We ran r2SCAN+U on CePuO5 [C2/c] and found that its energy above hull is 183 meV/atom and its density is 6.88 g/cm³. When BaB2O4 [R3c] is calculated with DFT (r2SCAN), the energy above hull is 8 meV/atom, the cohesive energy is 6.58 eV/atom and the density is 3.83 g/cm³. Experimentally, it has a density of 3.85 g/cm³ (β, 298 K). When Sr3EuHf4O12 [Pm] is calculated with DFT (r2SCAN), the energy above hull is 1 meV/atom, the cohesive energy is 7.00 eV/atom, the density is 8.05 g/cm³ and the formation energy with spin-orbit coupling is -3.640 eV/atom. We ran r2SCAN+rVV10 on Ag2MgSnTe4 [I-4] and found that its energy above hull is 35 meV/atom, its cohesive energy is 3.05 eV/atom, its density is 5.46 g/cm³ and its formation energy with spin-orbit coupling is -0.341 eV/atom. When C24H18N4 [P-1] is calculated with r2SCAN+rVV10, the energy above hull is 236 meV/atom, the cohesive energy is 5.29 eV/atom and the density is 1.39 g/cm³. When La2SnO5 [Pnma] is calculated with DFT (r2SCAN), the energy above hull is 54 meV/atom, the cohesive energy is 6.20 eV/atom, the density is 6.39 g/cm³ and the formation energy with spin-orbit coupling is -3.029 eV/atom. We ran DFT (r2SCAN) on Ba3Sc2O5Te [P4/mmm] and found that its energy above hull is 0.0 meV/atom, its cohesive energy is 6.00 eV/atom, its density is 5.62 g/cm³ and its formation energy with spin-orbit coupling is -3.210 eV/atom. We ran DFT (r2SCAN) on Mg6CdZnO8 [P4/mmm] and found that its energy above hull is 79 meV/atom, its cohesive energy is 4.73 eV/atom and its density is 4.69 g/cm³.